Simulation summary

Formula	Space group	Method	Remark	Magnetic moment [μB/formula unit]
CsZnSb	P-6m2	r2SCAN+rVV10	-	0.00
YAgGe2Se4	Fmm2	r2SCAN	-	0.00
Fe2Ni2Ga	R-3m	HSE12s	-	8.41
MgNi2O3	C2/c	HSE06	not the ground state	4.00
ScTiTa2O8	P2	PBEsol	another spin order may be lower	1.00
MnTi2GeO6	R-3	r2SCAN+U	-	0.00
YPtCrO5	P2_12_12_1	r2SCAN+U	the magnetic order is undecided	3.00
Hg5MnSe2Te4	P3m1	HSE06	not the ground state	4.99